DFT results

Si–Y–O–N glass (26.9 at.% Si, 11.5 at.% Y, 42.5 at.% O and 19.1 at.% N) by r2SCAN+rVV10 (remark: a learned potential made the glass; this method failed its lab check; its conductivities tend to be low) => Allen-Feldman thermal conductivity at 600 K 1.01 W m⁻¹ K⁻¹
Lu2S3 (space group R-3c) by r²SCAN => energy separation between the two highest valence bands 0.00 eV
NaLi2AcBi2 (space group P-3m1) by r²SCAN => r2SCAN Eg w/o SOC 0.63 eV
LaNi2Cu4 (space group I4/mmm, tetragonal) by r²SCAN => lanthanum 5d density of states at the Fermi energy per eV per lanthanum atom 0.72, lanthanum 4f density of states at the Fermi energy per eV per lanthanum atom 0.069, nickel 3d density of states at the Fermi energy per eV per nickel atom 0.55, copper 3d density of states at the Fermi energy per eV per copper atom 0.087
Rb5AuCl4 (space group I4/mmm) by r2SCAN+rVV10 => cell volume per atom 36 Å³/atom
TlSe-type InGaSe2 (space group I4/mcm), +3.6% biaxial strain in the (001) plane, other dimensions held by GGA-PBEsol => energy relative to the unstrained structure 12.27 meV atom⁻¹, average in-plane normal stress (+ tensile, − compressive) 2.015 GPa
As2Te2Se (space group R-3m, rhombohedral) by HSE06+D3 => formation energy -0.1 eV atom⁻¹
P21/c Pd7Se2(001) on Fm-3m LiI(100) by r2SCAN+rVV10 => minimum interfacial distance 2.60 Å, interface dipole 0.85 eV